First-principles data

HfPt5Si (space group P4/mmm)
functional: r2SCAN
field gradient's asymmetry (Hf): 0.00
field gradient Vzz (Si): 0.87 ×10²¹ V/m²
field gradient's asymmetry (Si): 0.00

PdPt2Cu2 (space group Cmmm)
functional: r2SCAN
plasma frequency: 6.42 eV
rms Fermi velocity: 5.53 ×10⁵ m/s
resistivity times mean free path: 7.60 ×10⁻¹⁶ Ω m²
lowest plasma frequency: 4.80 eV
highest plasma frequency: 7.47 eV
resistivity times mean free path along best axis: 5.60 ×10⁻¹⁶ Ω m²

orthorhombic ordered Ba1.5Sr0.5Zn0.5Cd0.5 (space group Amm2, No. 38)
functional: PET-MAD-S 1.6 (machine-learned potential)
formation energy: -0.18 eV/atom

trigonal LiSr3In2 (space group P-3m1, No. 164)
functional: r2SCAN
magnetisation: 0.003 T
spin polarisation at Fermi level: -16 %

triclinic Mg3BiSb (space group P-1, No. 2)
functional: r2SCAN and r2SCAN+rVV10
electronic permittivity: 9.29
ionic permittivity: 4.73
refractive index: 3.05
birefringence: 0.015
reflectance below the gap: 0.256
electronic polarisability: 26.5 Å³ per formula unit

orthorhombic Ca2IrCuAl (space group Imm2, No. 44)
functional: r2SCAN
mean Bader charge (Ca): 1.33 e
mean Bader charge (Ir): -2.72 e
mean Bader charge (Cu): -0.96 e
mean Bader charge (Al): 1.02 e

orthorhombic silicon(IV) sulfide (SiS2) (space group I2_12_12_1, No. 24)
functional: r2SCAN
electron density of states mass: 1.0 m_e
effective density of conduction states at 300 K: 2.7e+19 per cm³
distance to the next conduction band: 0.20 eV
hole mass: 2.1 m_e
hole density of states mass: 3.9 m_e
effective density of valence states at 300 K: 1.9e+20 per cm³

trigonal ordered Hf0.25Zr0.75S0.25Se1.75 (space group P3m1, No. 156)
functional: rVV10
bulk modulus: 36 GPa

monoclinic CaAl3AmO7 (space group P2_1, No. 4)
functional: r2SCAN
electron mass (along b): 7.7 m_e

Y2ZnIn (space group P4/mmm), (110) surface, 10.1 Å film
functional: EV93
work function: 3.25 eV

triclinic C19H17NS (space group P-1, No. 2)
functional: r2SCAN+rVV10
energy above hull: 176 meV/atom
cohesive energy: 5.10 eV/atom
density: 1.38 g/cm³

monoclinic Gd3Lu13O24 (space group C2, No. 5)
functional: r2SCAN and HSE06
remark: signs depend on the cell's orientation
piezoelectric stress coefficient (e14): -0.01 C/m²
piezoelectric stress coefficient (e16): -0.06 C/m²
piezoelectric stress coefficient (e21): -0.06 C/m²
piezoelectric stress coefficient (e22): -0.04 C/m²
piezoelectric stress coefficient (e23): 0.00 C/m²
piezoelectric stress coefficient (e25): 0.00 C/m²

orthorhombic yttrium(III) fluoride (YF3) (space group Cmcm, No. 63), at 600 K
functional: r2SCAN
lattice thermal conductivity (a): 3.3 W/(m K)
lattice thermal conductivity (b): 2.7 W/(m K)
lattice thermal conductivity (c): 3.4 W/(m K)

hexagonal Ta4AuSiC2 (space group P-6m2, No. 187)
functional: r2SCAN
colour CIELAB (L*): 77
colour CIELAB (a*): 0.00
colour CIELAB (b*): 3
colour CIELAB (C*): 3

hexagonal Lu3CuGeS7 (space group P6_3, No. 173), at 5 GPa
functional: r2SCAN
calculated smallest direct gap: 2.045 eV

monoclinic V2Mo3Cr2 (space group C2/m, No. 12)
functional: r2SCAN
volume: 14.2 Å³/atom